HSE06 with spin–orbit coupling gives monoclinic Be<sub>2</sub>Ge<sub>2</sub>As<sub>3</sub>P [No. 5] an intrinsic conductivity per unit relaxation time (σ/τ) along the best-conducting principal axis at T = 600 K of 3e-05 ×10¹⁸ per Ω m s, an intrinsic conductivity per unit relaxation time (σ/τ) along the best-conducting principal axis at T = 900 K of 0.0035 ×10¹⁸ per Ω m s, an undoped conductivity-to-relaxation-time ratio in the second most conductive principal direction at 600 K of 2.5e-05 ×10¹⁸ per Ω m s, an undoped conductivity-to-relaxation-time ratio in the second most conductive principal direction at 900 K of 0.0030 ×10¹⁸ per Ω m s, an undoped σ/τ along the least conducting axis at 600 K of 1.5e-05 ×10¹⁸ per Ω m s and an undoped σ/τ along the least conducting axis at 900 K of 0.0019 ×10¹⁸ per Ω m s.

r2SCAN with spin–orbit coupling gives tetragonal RuBi<sub>4</sub>I<sub>2</sub> [No. 87] (remark: The undoped crystal's own electrons and holes change the coefficient by 10 μV/K or more up to 10¹⁹ per cm³ at 600 K and up to 10²⁰ at 900 K, and the second set's often at heavier doping and lower temperature too. Those values, of which some even have their sign reversed, hang on the gap, and on giving electrons and holes the same relaxation time. r2SCAN usually makes a gap too narrow. HSE06 gives these bands a gap of 0.83 eV) an intrinsic conductivity normalised by the relaxation time τ at 600 K of 0.035 ×10¹⁸ per Ω m s and an intrinsic conductivity normalised by the relaxation time τ at 900 K of 0.39 ×10¹⁸ per Ω m s.

HSE06 with spin–orbit coupling gives inverse perovskite Sr<sub>3</sub>GeO [No. 62] an undoped electrical conductivity over relaxation time along the a axis at 600 K of 0.0033 ×10¹⁸ per Ω m s, an undoped electrical conductivity over relaxation time along the a axis at 900 K of 0.068 ×10¹⁸ per Ω m s, an intrinsic electrical conductivity in the b direction divided by the relaxation time at 600 K of 0.0045 ×10¹⁸ per Ω m s, an intrinsic electrical conductivity in the b direction divided by the relaxation time at 900 K of 0.081 ×10¹⁸ per Ω m s, a ratio of c-axis electrical conductivity to relaxation time at 600 K without doping of 0.0033 ×10¹⁸ per Ω m s and a ratio of c-axis electrical conductivity to relaxation time at 900 K without doping of 0.068 ×10¹⁸ per Ω m s.

r2SCAN with spin–orbit coupling gives orthorhombic RuAsP [No. 31] (remark: The undoped crystal's own electrons and holes change the coefficient by 10 μV/K or more up to 10¹⁹ per cm³ at 600 K and up to 10²⁰ at 900 K, and the second set's often at heavier doping and lower temperature too. Those values hang on the gap, and on giving electrons and holes the same relaxation time. r2SCAN usually makes a gap too narrow. HSE06 gives these bands a gap of 0.95 eV) an undoped electrical conductivity over relaxation time along the a axis at 300 K of 0.00024 ×10¹⁸ per Ω m s, an undoped electrical conductivity over relaxation time along the a axis at 600 K of 0.075 ×10¹⁸ per Ω m s, an undoped electrical conductivity over relaxation time along the a axis at 900 K of 0.73 ×10¹⁸ per Ω m s, an intrinsic electrical conductivity in the b direction divided by the relaxation time at 300 K of 0.00021 ×10¹⁸ per Ω m s, an intrinsic electrical conductivity in the b direction divided by the relaxation time at 600 K of 0.068 ×10¹⁸ per Ω m s and an intrinsic electrical conductivity in the b direction divided by the relaxation time at 900 K of 0.68 ×10¹⁸ per Ω m s.